Computed values

FeCo10B3 (Fm-3m)
functional: r²SCAN
E$_f$: -0.08 eV per atom

Cu3PSe4 (I-42m), Cr on Cu's site, site 4d at 0 0.5 0.25
functional: r²SCAN with HSE06 band edges
number of unpaired spins in charge state +1: 4
number of unpaired spins in charge state 0: 5